compound; symmetry; functional; strongest infrared line wavenumber [cm^-1]; IIR of the strongest band [km/mol]; combined IR intensity of all vibrational modes [km/mol]; max. polar LO freq. [cm^-1]
BaAg2SiSe2S2; C2; r2SCAN+rVV10 and r2SCAN; 505; 598; 2141; 531
BaSiO3; R-3m; r2SCAN meta-GGA; 396; 1503; 4563; 813